Calculations on Ti2V2C3N (Cmmm) with HSE06 yield a V/N of 9.2 Å³ per atom.